First-principles data

According to DFT-PBEsol, BaSr3S4 [Cmmm] has a conventional cell volume of 446.3 Å³ and a number of formula units Z of 2.
At the DFT-PBEsol level, cubic ZrRuFeSn [P-43m] shows a conventional cell volume (16 atoms) of 248.5 Å³.